{"compound": "tetragonal bismuth oxide iodide", "method": "revPBE+D3", "formation energy [eV per atom]": -1.00}
{"compound": "KRu4O8", "space_group": "I4/m", "method": "r2SCAN meta-GGA", "formation energy [eV per atom]": -1.26}